Calculated properties

Task: estimate the PBEsol result for Ca4BiAsI2 (space group R-3m).
Answer: cell volume (hexagonal axes, 24 atoms) 767.3 Å³ and volume per atom 31.97 Å³

Task: estimate the r2SCAN result for dipotassium ditelluride (space group P63/mmc).
Answer: cell volume (8 atoms) 336.8 Å³ and volume per atom 42.10 Å³

Q: What does r2SCAN give for cristobalite-type BAsO4 (space group I-4)?
A: The cell volume (Z = 2) is 137.0 Å³.

Q: What does PET-MAD-S 1.6 (machine-learned potential) give for Cs2N3Br (space group P4/mbm)?
A: The cell volume (Z = 2) is 332.3 Å³ and the volume per atom is 27.69 Å³.

Q: What does PBEsol give for Be3Ni3Tb2 (space group Amm2)?
A: The cell volume (16 atoms) is 225.0 Å³.

Task: estimate the r2SCAN+U+rVV10 result for Fe2(TeO3)Cl2 (space group P21/m).
Answer: cell volume (Z = 2) 270.4 Å³ and volume per atom 16.90 Å³

Q: What does vdW-DF-C09 give for C6Cl4O2 (space group P21/c)?
A: The cell volume (24 atoms) is 357.4 Å³ and the volume per atom is 14.89 Å³.

Task: estimate the r2SCAN result for Pd3Fe2Mn2 (space group Imm2) (remark: doubtful: it relaxed to a cell whose proportions differ from the given one's by over 8%).
Answer: cell volume 199.2 Å³ and number of atoms in the cell 14

Task: estimate the r2SCAN result for ordered BaZn0.5Cd1.5Ge2 (space group C222).
Answer: cell volume 485.5 Å³ and number of atoms in the cell 20

Q: What does PBE give for Cd3S2Se (space group P3m1)?
A: The cell volume (6 atoms) is 162.4 Å³.

Task: estimate the PBEsol result for AlInNSb (space group P21/m).
Answer: cell volume 150.1 Å³ and number of atoms in the cell 8

Task: estimate the PBEsol result for InCu2Zr5 (space group I4/mmm).
Answer: cell volume (Z = 2) 304.5 Å³